Calculated properties

Crystal, Space group, Theory, Remark, Magnetic moment per atom [μ_B/atom]
Co2N3NbSr, No. 63, r²SCAN, the magnetic order is undecided, 0.00